At the PBEsol level, Ti3Ta2NbCu3Ru3 [Cmm2, orthorhombic] shows a cell volume V of 348.8 Å³ and a number of atoms in the cell of 24.